Simulation summary

[SevenNet-0 (machine-learned potential)] Nb3TaC2N2 in P3m1: cell volume = 91.65 Å³, number of formula units Z = 1
[DFT-r2SCAN] GaRhY in Pnma: cell volume = 226.0 Å³, number of formula units Z = 4
[SevenNet-0 (machine-learned potential)] GaIrSrO6 in P312: cell volume (9 atoms) = 126.4 Å³, volume per atom = 14.05 Å³
[DFT-r2SCAN] Zr2ZnGa2 in P4/mbm: cell volume (Z = 2) = 181.1 Å³
[DFT-PBEsol] dithallium tritelluride in Cc: cell volume (20 atoms) = 667.4 Å³
[HSEsol] PbCd16Ge15As32 in P-4: cell volume (Z = 1) = 1594 Å³
[r2SCAN+rVV10] LuAlSe3 in Cmc21: cell volume (20 atoms) = 528.0 Å³
[DFT-r2SCAN] AuGe13Si17P in P1: cell volume (Z = 1) = 676.8 Å³, volume per atom = 21.15 Å³
[rev-vdW-DF2] Al3InSb4 in Pmm2: cell volume = 249.3 Å³, number of atoms in the cell = 8
[DFT-PBE] Ru2GeSi in P21: cell volume = 111.7 Å³, number of atoms in the cell = 8
[DFT-PBE] MnCuLiS2 in P2_1/m: cell volume (Z = 2) = 164.4 Å³, volume per atom = 16.44 Å³
[r2SCAN+rVV10] Pb2Ca6NCl in Fm-3m: cell volume = 1040 Å³, number of atoms in the cell = 40
[r2SCAN+rVV10] LaPCl in P2_1/c: cell volume (Z = 4) = 310.2 Å³, volume per atom = 25.85 Å³
[DFT-PBEsol] HgAg16Ca7Te16 in C2: cell volume (Z = 2) = 2092 Å³, volume per atom = 26.15 Å³
[DFT-PBEsol] Mo3SiC4 in P-43m: cell volume = 96.28 Å³, number of formula units Z = 1
[r2SCAN-L] MoNiSi2 in P4/nmm: cell volume = 104.6 Å³, number of atoms in the cell = 8